r²SCAN+rVV10 predicts that a neutral Tl-on-Fr antisite defect (TlFr) in FrTl₂Cl₃ (I4/mmm, #139) (30-atom supercell, referenced to the pure elements) has an E_form of 1.9 eV.